Pt7Ag [Fm-3m] was studied in N12, where its longitudinal speed of sound in a polycrystal equals 4.113 km/s, its transverse speed of sound in a polycrystal equals 1.911 km/s and its elastic Debye temperature equals 258.2 K.
In the lab, NaH (Fm-3m) shows a cohesive energy of 1.98 eV per atom. In the lab, NaH (rock salt, Fm-3m) shows a density of 1.38 g/cm³ (direct determination). Within DFT (r2SCAN), NaH [Pm-3m] is found to have an energy above hull of 156 meV/atom, a cohesive energy of 1.84 eV/atom and a density of 1.58 g/cm³.
Within TM, FeCo9Pt2 [P3m1] ((11-20) biaxial strain, ε = +1%) is found to have a magnetic moment of 1.57 μB per atom.
NbPd6Sb [P4/mmm] was studied in DFT (r2SCAN), where its absorption of a small sphere in water (400 to 700 nm) equals 11 μm²/μm³ and its absorption of a small sphere in water (700 to 1350 nm) equals 3.6 μm²/μm³.
Within DFT (r2SCAN), MoSeBr [F-43m] is found to have an energy above hull of 30 meV/atom, a cohesive energy of 3.92 eV/atom and a density of 6.31 g/cm³.
Ag2HgGeTe2S2 [Fmm2] was studied in r2SCAN + SOC (remark: The undoped crystal's own electrons and holes change the coefficient by 10 μV/K or more up to 10¹⁹ per cm³ at 300 K, up to 10²⁰ at 600 K and up to 10²⁰ at 900 K, and the second set's often at heavier doping and lower temperature too. Those values, of which some even have their sign reversed, hang on the overlap, and on giving electrons and holes the same relaxation time. r2SCAN can close a real gap. HSE06 gives these bands a gap of 0.43 eV), where its undoped conductivity over relaxation time (c, 300 K) equals 0.51 ×10¹⁸ per Ω m s, its undoped conductivity over relaxation time (c, 600 K) equals 1.5 ×10¹⁸ per Ω m s and its undoped conductivity over relaxation time (c, 900 K) equals 2.9 ×10¹⁸ per Ω m s.
Within r2SCAN+rVV10 with HSE06 band edges, CaCd2Sb2(0001) (P-3m1) on an Al2O3(0001) (R-3c) substrate is found to have a valence offset (film less substrate) of 3.46 eV and a conduction offset (film less substrate) of -4.16 eV.
Ga2C [I-4m2] was studied in DFT (r2SCAN), where its formation energy equals 0.51 eV per atom.
Within DFT (r2SCAN), Mg2Sc3CrS8 [R-3m] (remark: without scattering by spins) is found to have a lattice thermal conductivity along a at 300 K by the Boltzmann equation in r2SCAN of 11.51 W/(m K), a lattice thermal conductivity along b at 300 K by the Boltzmann equation in r2SCAN of 11.51 W/(m K), a lattice thermal conductivity along c at 300 K by the Boltzmann equation in r2SCAN of 11.70 W/(m K), a mean lattice thermal conductivity with one isotope of each element at 300 K by the Boltzmann equation in r2SCAN of 11.65 W/(m K) and a lattice thermal conductivity in its best direction at 300 K by the Boltzmann equation in r2SCAN of 11.70 W/(m K).
Ba6Al2Se9 [I4/m] was studied in r2SCAN+rVV10, where its density equals 4.93 g/cm³, its energy above competing phases equals 23 meV/atom and its cohesive energy equals 4.68 eV/atom.
Within r2SCAN+rVV10, Sn(100) on SiO2(110) (rutile structure) is found to have a spacing of 2.27 Å.
Nb substituting for Zr in Na2Cu2ZrS4 [C2/m] was studied in r2SCAN with HSE06 band edges, where its zero phonon line (electron capture at charge +1) equals 0.50 eV, its relaxation energy (electron capture at charge +1) equals 0.33 eV, its mean phonon energy (electron capture at charge +1) equals 27 meV, its lower bound on the Huang Rhys factor (electron capture at charge +1) equals 12.2 and its classical barrier to nonradiative capture (electron capture at charge +1) equals 0.02 eV.
PtO2(O2) [C2/m] was studied in r2SCAN+rVV10, where its mean Bader basin volume (Pt) equals 13.7 Å³ and its mean Bader basin volume (O) equals 13.0 Å³.
Within DFT (r2SCAN), CuAg4S2 [R-3m] is found to have an electrons per atom (filled shells, Cu 3d) of 9.7, a band centre from the Fermi level (filled shells, Cu 3d) of -3.49 eV, an electrons per atom (filled shells, Ag 4d) of 9.8, a band centre from the Fermi level (filled shells, Ag 4d) of -4.80 eV, an electrons per atom (filled shells, S 3p) of 4.9 and a band centre from the Fermi level (filled shells, S 3p) of -4.07 eV.
Y2NiIr3Si4 [P-4m2] was studied in DFT (r2SCAN), where its elastic constant (C11) equals 244 GPa, its elastic constant (C12) equals 119 GPa, its elastic constant (C13) equals 154 GPa, its elastic constant (C33) equals 264 GPa, its elastic constant (C44) equals 75.8 GPa and its elastic constant (C66) equals 41.5 GPa.
Within DFT (r2SCAN), BaSrMg2F8 [I-4] is found to have a powder d of 0.02 pm/V, a largest d with pump and harmonic polarised alike of 0.03 pm/V and a Miller ratio of 0.017 pm/V.
Within DFT (r2SCAN), Ti4Zn2In3 [C2/m] is found to have a mean Bader charge (Ti) of 0.89 e, a mean Bader charge (Zn) of -0.73 e and a mean Bader charge (In) of -0.70 e.
Within DFT (r2SCAN), YZn11Si [C2/m] is found to have a resistivity times mean free path along worst axis of 19.7 ×10⁻¹⁶ Ω m².
KNaOsCl6 [P312] was studied in r2SCAN+rVV10, where its volume equals 27.8 Å³ per atom.
Within r2SCAN with HSE06 band edges, Si substituting for B in Ba2MgB6O12 [R-3] is found to have a transition level above valence band (+1/-1) of 4.34 eV and a transition level below conduction band (+1/-1) of 2.85 eV.
Cs3K3Ge4O (11-20) [P63mc] was studied in DFT (r2SCAN) (remark: on (11−20), C next to Cs, H to Cs and O), where its barrier to splitting gaseous CH4 in r2SCAN equals 0.32 eV, its barrier to splitting adsorbed CH4 in r2SCAN equals 0.45 eV and its transition-state energy for splitting CH4 in r2SCAN equals 0.32 eV.
RbNp2Br7 [Cmmm] was studied in r2SCAN+rVV10, where its nearest neighbours (Np–Br) equals 2.88 Å and its nearest neighbours (Rb–Br) equals 3.54 Å.
SrLaFe2O6 [P21/m] was studied in r2SCAN+U, where its field gradient Vzz (Sr) equals -2.39 ×10²¹ V/m², its field gradient's asymmetry (Sr) equals 0.84, its quadrupole coupling size (Sr) equals 17.6 MHz, its highest NQR line (Sr) equals 2.76 MHz, its field gradient Vzz (La) equals -7.24 ×10²¹ V/m² and its field gradient's asymmetry (La) equals 0.38.
Within DFT (r2SCAN), Y2NiPt3Si4 [P-4m2] is found to have a mean Bader basin volume (Y) of 14.7 Å³, a mean Bader basin volume (Ni) of 14.1 Å³, a mean Bader basin volume (Pt) of 24.9 Å³ and a mean Bader basin volume (Si) of 12.1 Å³.